Within DFT (r2SCAN), Cu<sub>2</sub>Ga<sub>2</sub>LuZr in P-6m2 is found to have a cell volume (Z = 1) of 103.6 Å³.

Within MACE-MPA-0 (machine-learned potential), zirconium titanate in R-3m is found to have a cell volume (hexagonal axes, 18 atoms) of 187.8 Å³.

magnesite (MgCO3) in R-3c was studied in SevenNet-l3i5 (machine-learned potential), where its cell volume (hexagonal axes) equals 289.1 Å³ and its number of formula units Z equals 6.

PbCuF4 in I4/mcm was studied in DFT (r2SCAN), where its cell volume equals 352.8 Å³ and its number of atoms in the cell equals 24.

Within MACE-MPA-0 (machine-learned potential), MgSr in Pm-3m is found to have a cell volume (2 atoms) of 73.31 Å³ and a volume per atom of 36.65 Å³.

Within DFT (r2SCAN), Al<sub>5</sub>Mn<sub>2</sub> in P6<sub>3</sub>/mmc is found to have a cell volume of 409.1 Å³, a number of formula units Z of 4 and a volume per atom of 14.61 Å³.

SeTaTi in P4/nmm was studied in r²SCAN+rVV10, where its cell volume equals 111.0 Å³ and its number of formula units Z equals 2.

Within PET-MAD-S 1.6 (machine-learned potential), orthorhombic CaZrO3 in Pnma is found to have a cell volume (Z = 4) of 257.7 Å³.

Within rev-vdW-DF2, AgLuPbS<sub>3</sub> in Cmcm is found to have a cell volume of 527.0 Å³ and a number of atoms in the cell of 24.

Within SevenNet-l3i5 (machine-learned potential), C<sub>3</sub>HfW<sub>2</sub> in P-3m1 is found to have a cell volume of 66.61 Å³ and a number of atoms in the cell of 6.

Ga<sub>3</sub>GdO<sub>6</sub> in R3 was studied in SevenNet-l3i5 (machine-learned potential), where its cell volume (hexagonal axes) equals 336.4 Å³ and its number of atoms in the cell equals 30.

Ga<sub>3</sub>InO<sub>6</sub> in P-1 was studied in r²SCAN+rVV10, where its cell volume equals 225.4 Å³, its number of atoms in the cell equals 20 and its volume per atom equals 11.27 Å³.

Within PET-OMat-S (machine-learned potential), HfN<sub>2</sub>Ru in P-3m1 is found to have a cell volume of 44.78 Å³ and a number of atoms in the cell of 4.

Cs<sub>2</sub>MnS<sub>2</sub> in Ibam was studied in DFT (r2SCAN), where its cell volume equals 658.4 Å³ and its number of atoms in the cell equals 20.

Au<sub>4</sub>SbSn in P4mm was studied in DFT-PBEsol, where its cell volume (Z = 1) equals 120.7 Å³.

Within r²SCAN+U, Ho<sub>3</sub>O<sub>6</sub>V in R-3 is found to have a cell volume (hexagonal axes, Z = 6) of 801.0 Å³ and a volume per atom of 13.35 Å³.